Formula	Space group	System	Method	Density of states within about 0.4 eV of the Fermi level [states/eV per atom]
Sc4Pd2CuGa	R-3m	neutral Pd-on-Sc antisite (8-fold site), 32-atom cell	r²SCAN+SOC	0.615